Computed values

Compound & Symmetry & System & Functional & Remark & Result \\
\hline
θ-aluminium oxide & C2/m, monoclinic & Ga incorporated on the Al sublattice complexed with Si incorporated on the Al sublattice & HSE & - & binding energy Eb (Fermi energy at the valence band edge, energy cost of separating the pair) 0.03 eV; binding energy Eb (Fermi energy at mid-gap, energy cost of separating the pair) 0.03 eV; binding energy Eb (Fermi energy at the conduction band edge, energy cost of separating the pair) 0.83 eV; binding energy Eb (neutral pair from neutral constituents, energy cost of separating the pair) 0.27 eV \\
monoclinic ZrO2 & P21/c & N on O's site next to interstitial F & PBE0 & N_O–F_i(+4) can rearrange into a lower defect; the host may rearrange around N_O–F_i(+4); N_O–F_i can rearrange into a lower defect; the host may rearrange around F_i(0); F_i can rearrange into a lower defect & binding energy Eb (N_O⁴⁺ + F_i⁰ ⇌ (N_O-F_i)⁴⁺, energy cost of separating the pair) 1.88 eV \\
β-gallia & - & C incorporated on the O sublattice complexed with Hf incorporated on the Ga sublattice & r²SCAN & - & binding energy Eb (C_O⁰ + Hf_Ga⁺ ⇌ (C_O-Hf_Ga)⁺, energy cost of separating the pair) -0.48 eV; binding energy Eb (C_O²⁻ + Hf_Ga⁺ ⇌ (C_O-Hf_Ga)⁻, energy cost of separating the pair) 0.71 eV \\
hexagonal lanthanum(III) oxide & P-3m1, trigonal & Y incorporated on the La sublattice complexed with a vacancy on the La sublattice & HSE & - & binding energy Eb (Y_La⁰ + V_La³⁻ ⇌ (Y_La-V_La)³⁻, energy cost of separating the pair) 0.04 eV \\
diamond cubic Si & Fd-3m & B on Si's site next to Pt on Si's site & r²SCAN & - & binding energy Eb (B_Si⁻ + Pt_Si²⁺ ⇌ (B_Si-Pt_Si)⁺, energy cost of separating the pair) 0.57 eV; binding energy Eb (B_Si⁻ + Pt_Si⁺ ⇌ (B_Si-Pt_Si)⁰, energy cost of separating the pair) 0.35 eV; binding energy Eb (B_Si⁻ + Pt_Si⁰ ⇌ (B_Si-Pt_Si)⁻, energy cost of separating the pair) 0.05 eV \\
monoclinic hafnium dioxide & - & Mg incorporated on the Hf sublattice complexed with interstitial Li & HSE & the host may rearrange around Mg_Hf–Li_i(+1); the host may rearrange around Mg_Hf(+2) & binding energy Eb (Fermi level at the host's own trapped hole's level, energy cost of separating the pair) 0.03 eV \\
magnesia & Fm-3m, cubic & F incorporated on the O sublattice complexed with Sc incorporated on the Mg sublattice & HSE & - & binding energy Eb (F_O⁺ + Sc_Mg⁺ ⇌ (F_O-Sc_Mg)²⁺, energy cost of separating the pair) -0.72 eV; binding energy Eb (F_O⁺ + Sc_Mg⁰ ⇌ (F_O-Sc_Mg)⁺, energy cost of separating the pair) 0.02 eV; binding energy Eb (F_O⁺ + Sc_Mg⁰ + e⁻ ⇌ (F_O-Sc_Mg)⁰, energy cost of separating the pair) 0.18 eV \\
molybdenite (molybdenum(IV) sulfide) & P63/mmc, hexagonal & vacancy on the S sublattice complexed with interstitial H & r²SCAN & - & binding energy Eb (V_S⁰ + H_i⁺ ⇌ (V_S-H_i)⁺, energy cost of separating the pair) 1.28 eV; binding energy Eb (V_S⁻ + H_i⁺ ⇌ (V_S-H_i)⁰, energy cost of separating the pair) 1.92 eV; binding energy Eb (V_S⁻ + H_i⁰ ⇌ (V_S-H_i)⁻, energy cost of separating the pair) 2.08 eV \\
zincite (zinc(II) oxide) & - & F incorporated on the O sublattice complexed with F incorporated on the O sublattice & PBE0 & - & binding energy Eb (F_O⁺ + F_O⁺ ⇌ (F_O-F_O)²⁺, energy cost of separating the pair) -0.49 eV \\
cubic yttrium(III) oxide & - & Ca incorporated on the Y sublattice complexed with Ge incorporated on the Y sublattice & HSE & some electrons of Ca_Y–Ge_Y(-4) may be the host's own; some electrons of Ge_Y(-3) may be the host's own & binding energy Eb (Fermi energy at the conduction band edge, energy cost of separating the pair) -0.64 eV \\
hexagonal boron nitride & - & boron–nitrogen divacancy & HSE & the host may rearrange around v_B–v_N(-2); v_B(-3) may not be converged; v_B can rearrange into a lower defect & binding energy Eb (Fermi energy at the conduction band edge, energy cost of separating the pair) 3.61 eV \\
ordered Hf0.5Zr0.5O2 & Pc, monoclinic & Sr incorporated on the Hf sublattice complexed with Ta incorporated on the Hf sublattice, an ordered alloy & r²SCAN & some electrons of Sr_Hf–Ta_Hf(-5) may be the host's own; Sr_Hf–Ta_Hf(-5) may not be converged; some electrons of Ta_Hf(-3) may be the host's own & binding energy Eb (Sr_Hf²⁻ + Ta_Hf³⁻ ⇌ (Sr_Hf-Ta_Hf)⁵⁻, energy cost of separating the pair) -0.57 eV \\
β-silicon nitride & - & Al incorporated on the Si sublattice complexed with C incorporated on the Si sublattice & HSE & the host may rearrange around Al_Si–C_Si(+1) & binding energy Eb (Fermi energy at the valence band edge, energy cost of separating the pair) 0.63 eV \\
zinc blende ZnSe & - & vacancy on the Se sublattice complexed with interstitial H & HSE & - & binding energy Eb (Fermi energy at the valence band edge, energy cost of separating the pair) -0.65 eV; binding energy Eb (Fermi energy at mid-gap, energy cost of separating the pair) 1.76 eV; binding energy Eb (Fermi energy at the conduction band edge, energy cost of separating the pair) 1.54 eV; binding energy Eb (neutral pair from neutral constituents, energy cost of separating the pair) 1.97 eV \\
zinc blende gallium(III) phosphide & - & Cd incorporated on the Ga sublattice complexed with interstitial H & HSE & - & binding energy Eb (Cd_Ga⁻ + H_i⁺ ⇌ (Cd_Ga-H_i)⁰, energy cost of separating the pair) 0.88 eV; binding energy Eb (Cd_Ga⁻ + H_i⁻ ⇌ (Cd_Ga-H_i)²⁻, energy cost of separating the pair) -0.43 eV \\
tetragonal stannous oxide & - & Ga incorporated on the Sn sublattice complexed with Y incorporated on the Sn sublattice & HSE & - & binding energy Eb (Ga_Sn⁺ + Y_Sn⁺ ⇌ (Ga_Sn-Y_Sn)²⁺, energy cost of separating the pair) 0.68 eV; binding energy Eb (Ga_Sn⁻ + Y_Sn⁺ ⇌ (Ga_Sn-Y_Sn)⁰, energy cost of separating the pair) 0.42 eV \\
wurtzite gallium(III) nitride & P63mc, hexagonal & S incorporated on the N sublattice complexed with S incorporated on the N sublattice & HSE & - & binding energy Eb (S_N⁺ + S_N⁺ ⇌ (S_N-S_N)²⁺, energy cost of separating the pair) -0.50 eV \\
4H-silicon carbide & - & N incorporated on the C sublattice complexed with N incorporated on the C sublattice & HSE & - & binding energy Eb (Fermi energy at the valence band edge, energy cost of separating the pair) -0.48 eV; binding energy Eb (Fermi energy at mid-gap, energy cost of separating the pair) -0.48 eV; binding energy Eb (Fermi energy at the conduction band edge, energy cost of separating the pair) 0.15 eV; binding energy Eb (neutral pair from neutral constituents, energy cost of separating the pair) 0.15 eV \\
α-quartz SiO2 & P3221 & Zr on Si's site next to a vacancy of Si & r²SCAN & Zr_Si–v_Si can rearrange into a lower defect & binding energy Eb (Zr_Si⁰ + V_Si⁰ ⇌ (Zr_Si-V_Si)⁰, energy cost of separating the pair) 2.58 eV; binding energy Eb (Zr_Si⁰ + V_Si⁻ ⇌ (Zr_Si-V_Si)⁻, energy cost of separating the pair) 4.22 eV \\
diamond-cubic germanium & - & Si on a lattice site complexed with interstitial Li & HSE & - & binding energy Eb (Fermi energy at the valence band edge, energy cost of separating the pair) -0.02 eV; binding energy Eb (Fermi energy at mid-gap, energy cost of separating the pair) -0.02 eV; binding energy Eb (Fermi energy at the conduction band edge, energy cost of separating the pair) -0.02 eV; binding energy Eb (neutral pair from neutral constituents, energy cost of separating the pair) -0.02 eV \\
bixbyite In2O3 & Ia-3 & interstitial F next to interstitial H & PBE0 & F_i can rearrange into a lower defect & binding energy Eb (F_i⁰ + H_i⁺ ⇌ (F_i-H_i)⁺, energy cost of separating the pair) 0.16 eV; binding energy Eb (F_i⁻ + H_i⁺ ⇌ (F_i-H_i)⁰, energy cost of separating the pair) 0.88 eV \\
disilicon dinitride oxide & Cmc21, orthorhombic & O on the N site complexed with a vacancy on the Si sublattice & HSE & O_N–v_Si(-3) may not be converged; O_N–v_Si can rearrange into a lower defect; some electrons of O_N(-3) may be the host's own; v_Si(-4) may not be converged; v_Si can rearrange into a lower defect & binding energy Eb (Fermi energy at the conduction band edge, energy cost of separating the pair) 0.61 eV \\
zinc-blende GaSb & F-43m & vacancy of Ga next to a vacancy of Sb & HSE & v_Sb can rearrange into a lower defect & binding energy Eb (V_Ga⁻ + V_Sb⁺ ⇌ (V_Ga-V_Sb)⁰, energy cost of separating the pair) 1.82 eV; binding energy Eb (V_Ga³⁻ + V_Sb⁺ ⇌ (V_Ga-V_Sb)²⁻, energy cost of separating the pair) 1.59 eV \\
zinc blende cadmium telluride & F-43m, cubic & As incorporated on the Te sublattice complexed with In incorporated on the Cd sublattice & HSE & the host may rearrange around As_Te(+1) & binding energy Eb (Fermi energy at the valence band edge, energy cost of separating the pair) 0.23 eV \\
cuprite (dicopper oxide) & - & oxygen divacancy & r²SCAN & - & binding energy Eb (V_O⁰ + V_O⁰ ⇌ (V_O-V_O)⁰, energy cost of separating the pair) -0.04 eV \\
2H-tungsten diselenide & P63/mmc, hexagonal & N incorporated on the Se sublattice complexed with interstitial H & HSE & - & binding energy Eb (N_Se⁻ + H_i⁺ ⇌ (N_Se-H_i)⁰, energy cost of separating the pair) 2.26 eV \\
alpha-quartz germanium oxide & - & N incorporated on the O sublattice complexed with Si incorporated on the Ge sublattice & r²SCAN & the host may rearrange around N_O–Si_Ge(+2); the host may rearrange around N_O(+2) & binding energy Eb (N_O²⁺ + Si_Ge⁰ ⇌ (N_O-Si_Ge)²⁺, energy cost of separating the pair) -0.17 eV \\
zinc blende gallium(III) arsenide & F-43m, cubic & Mg incorporated on the Ga sublattice complexed with Sn incorporated on the Ga sublattice & HSE & - & binding energy Eb (Mg_Ga⁻ + Sn_Ga⁺ ⇌ (Mg_Ga-Sn_Ga)⁰, energy cost of separating the pair) 0.28 eV \\
zinc blende Si0.5Ge0.5 & F-43m, cubic & As incorporated on the Si sublattice complexed with B incorporated on the Si sublattice, an ordered alloy & HSE & As_Si–B_Si(0) can rearrange into a lower defect; B_Si(-1) can rearrange into a lower defect & binding energy Eb (As_Si⁺ + B_Si⁻ ⇌ (As_Si-B_Si)⁰, energy cost of separating the pair) 0.33 eV \\
ZnTe & F-43m & P on Te's site next to interstitial H & r²SCAN & - & binding energy Eb (P_Te⁻ + H_i⁺ ⇌ (P_Te-H_i)⁰, energy cost of separating the pair) 1.26 eV; binding energy Eb (P_Te⁻ + H_i⁻ ⇌ (P_Te-H_i)²⁻, energy cost of separating the pair) -0.26 eV \\
diamond (carbon) & - & Si on a lattice site complexed with a native C interstitial & HSE & - & binding energy Eb (Si_C⁰ + C_i⁺ ⇌ (Si_C-C_i)⁺, energy cost of separating the pair) 1.04 eV; binding energy Eb (Si_C⁰ + C_i⁰ ⇌ (Si_C-C_i)⁰, energy cost of separating the pair) 1.19 eV; binding energy Eb (Si_C⁰ + C_i²⁻ ⇌ (Si_C-C_i)²⁻, energy cost of separating the pair) 3.01 eV \\
IGZO & P2/m, monoclinic & Sn incorporated on the Ga sublattice complexed with Sn incorporated on the Ga sublattice, an ordered alloy & PBE0 & - & binding energy Eb (Sn_Ga⁺ + Sn_Ga⁺ ⇌ (Sn_Ga-Sn_Ga)²⁺, energy cost of separating the pair) -0.44 eV \\